First-principles data

When orthorhombic calcium ruthenium boride CaRu2B6 in Immm, orthorhombic is calculated with r²SCAN, the Re(ε) at 633 nm is 0.48 and the imaginary part of the dielectric function at 633 nm is 19.